{"formula": "orthorhombic Co₃Zn₃As₂", "sg": "Pmm2, orthorhombic", "xc": "MACE-MPA-0 (machine-learned potential)", "volume of the unit cell (Z = 1) [Å³]": 115.6}